| crystal | space group | system | functional | remark | result |
|---|---|---|---|---|---|
| CaH2P2O7 | C2/c | interstitial O | r²SCAN with HSE06 band edges | - | charge-state transition level (-1/-2) referenced to the VBM 3.08 eV; charge-state transition level (-1/-2) under the CBM 4.62 eV |
| zinc blende gallium monophosphide | - | pair made of a Te atom occupying a P lattice site and a Te atom occupying a P lattice site | r2SCAN | the host may rearrange around Te_P–Te_P(0) | charge-state transition level (+2/0) referenced to the VBM 1.63 eV |
| Cd<sub>2</sub>ZnS<sub>3</sub> | Imm2 | Cd vacancy | r²SCAN with HSE06 band edges | further charges may be stable | charge-state transition level (-1/-2) referenced to the VBM 1.18 eV; charge-state transition level (-1/-2) under the CBM 1.18 eV |
| TeSe2 | R-3m | F on Se's site | HSE06 | - | charge-state transition level (+1/0) referenced to the VBM 0.41 eV; charge-state transition level (+1/0) under the CBM 0.00 eV |
| TlLuTe<sub>2</sub> | R-3m | Te antisite on the Tl site | HSE06 | - | charge-state transition level (0/-1) referenced to the VBM 0.00 eV; charge-state transition level (0/-1) under the CBM 0.96 eV |
| Bi2WO4(TeO3)2 | C2/c | interstitial O | r²SCAN+rVV10 with HSE06 band edges | further charges may be stable | charge-state transition level (0/-2) referenced to the VBM 1.82 eV; charge-state transition level (0/-2) under the CBM 2.08 eV |
| PdSe | P42/mbc | N on Se's site, site 8g at 0.4 0.9 0.25 | r²SCAN with HSE06 band edges | - | charge-state transition level (+1/0) referenced to the VBM 0.53 eV; charge-state transition level (+1/0) under the CBM 0.39 eV; charge-state transition level (0/-1) referenced to the VBM 0.66 eV; charge-state transition level (0/-1) under the CBM 0.26 eV |
| double perovskite Sr<sub>2</sub>InTaO<sub>6</sub> | - | Li atom occupying a Sr lattice site | DD-RSH-CAM | further charges may be stable | charge-state transition level (+1/-1) referenced to the VBM 1.87 eV; charge-state transition level (+1/-1) under the CBM 5.38 eV |
| C9H7AgN2 | P21 | H vacancy, site 2a at 0.45 0.34 0.78 | HSE06 | - | charge-state transition level (0/-1) referenced to the VBM 2.91 eV; charge-state transition level (0/-1) under the CBM 0.87 eV |
| KCu4AsS4 | P21 | Ba on K's site | HSE06 | - | charge-state transition level (+1/-1) referenced to the VBM 1.73 eV; charge-state transition level (+1/-1) under the CBM 0.52 eV |
| calcium magnesium nitride | P-3m1 | N self-interstitial | HSE06 | - | charge-state transition level (+1/0) referenced to the VBM 1.45 eV; charge-state transition level (+1/0) under the CBM 1.81 eV; charge-state transition level (0/-1) referenced to the VBM 1.87 eV; charge-state transition level (0/-1) under the CBM 1.39 eV; charge-state transition level (-1/-3) referenced to the VBM 3.22 eV; charge-state transition level (-1/-3) under the CBM 0.04 eV |
| 2H-WSe2 | P63/mmc | Mo on W's site next to a vacancy of W | r2SCAN | at or just beyond a band edge in HSE06 | charge-state transition level (+1/0) referenced to the VBM -0.18 eV |
| alpha-aluminum(III) oxide | - | pair made of a Ca atom occupying an Al lattice site and a Ga atom occupying an Al lattice site | PBE0 | some electrons of Ca_Al–Ga_Al(-3) may be the host's own | charge-state transition level (-1/-3) referenced to the VBM 8.17 eV |
| Na<sub>5</sub>Nd<sub>4</sub>Si<sub>4</sub>O<sub>16</sub>F | I-4 | Cl atom occupying an O lattice site, Wyckoff position 8g (0.11, 0.38, 0.03) | r²SCAN with HSE06 band edges | 4f levels left out | charge-state transition level (+1/-1) referenced to the VBM 5.09 eV; charge-state transition level (+1/-1) under the CBM 1.24 eV |
| MgBeSn2P4 | I-4 | P vacancy | HSE06 | - | charge-state transition level (+1/0) referenced to the VBM 0.62 eV; charge-state transition level (+1/0) under the CBM 1.25 eV; charge-state transition level (0/-1) referenced to the VBM 0.98 eV; charge-state transition level (0/-1) under the CBM 0.89 eV |
| ordered Mg<sub>0.25</sub>Zn<sub>0.75</sub>O | Cm | Zn self-interstitial | r²SCAN with HSE06 band edges | further charges may be stable | charge-state transition level (+2/+1) referenced to the VBM 2.85 eV; charge-state transition level (+2/+1) under the CBM 0.22 eV; charge-state transition level (+1/0) referenced to the VBM 3.02 eV; charge-state transition level (+1/0) under the CBM 0.05 eV |
| InSbS<sub>3</sub> | Pnma | Sb vacancy | r²SCAN+rVV10 with HSE06 band edges | further charges may be stable | charge-state transition level (+3/+1) referenced to the VBM 0.46 eV; charge-state transition level (+3/+1) under the CBM 1.68 eV; charge-state transition level (+1/-1) referenced to the VBM 1.06 eV; charge-state transition level (+1/-1) under the CBM 1.07 eV; charge-state transition level (-1/-3) referenced to the VBM 1.16 eV; charge-state transition level (-1/-3) under the CBM 0.98 eV |
| Ba<sub>2</sub>Cu<sub>2</sub>Cd<sub>2</sub>S<sub>5</sub> | C2/m | Cu vacancy | r²SCAN with HSE06 band edges | further charges may be stable | charge-state transition level (0/-1) referenced to the VBM 0.21 eV; charge-state transition level (0/-1) under the CBM 1.98 eV |
| magnesium disulfate | P-1 | Mg vacancy, Wyckoff position 1a (0, 0, 0) | HSE06 | further charges may be stable | charge-state transition level (0/-1) referenced to the VBM 1.18 eV; charge-state transition level (0/-1) under the CBM 6.68 eV; charge-state transition level (-1/-2) referenced to the VBM 1.80 eV; charge-state transition level (-1/-2) under the CBM 6.06 eV |
| polar orthorhombic zirconium(IV) oxide | - | Ta atom occupying a Zr lattice site | HSE06 | - | charge-state transition level (+1/0) referenced to the VBM 4.64 eV; charge-state transition level (+1/0) under the CBM 0.87 eV; charge-state transition level (0/-1) referenced to the VBM 4.97 eV; charge-state transition level (0/-1) under the CBM 0.53 eV |
| HgCdO2 | C2/m | interstitial O | HSE06 | The perfect crystal gains by a distortion that a defect or a carrier set off in the larger supercell, so it is probably unstable at 0 K, and these numbers are for the undistorted form | charge-state transition level (+1/0) referenced to the VBM 0.38 eV; charge-state transition level (+1/0) under the CBM 1.60 eV |
| orthorhombic ZnSiN2 | Pna21 | P on Si's site | r²SCAN with HSE06 band edges | - | charge-state transition level (+1/0) referenced to the VBM 4.80 eV; charge-state transition level (+1/0) under the CBM 0.05 eV |
| La<sub>4</sub>Al<sub>2</sub>O<sub>9</sub> | P2<sub>1</sub>/c | La self-interstitial | DD-RSH-CAM | - | charge-state transition level (0/-1) referenced to the VBM 6.58 eV; charge-state transition level (0/-1) under the CBM 0.63 eV |
| 3R-molybdenum sulfoselenide | R3m | Re atom occupying a Mo lattice site | r²SCAN+rVV10 with HSE06 band edges | - | charge-state transition level (+1/0) referenced to the VBM 1.19 eV; charge-state transition level (+1/0) under the CBM 0.19 eV |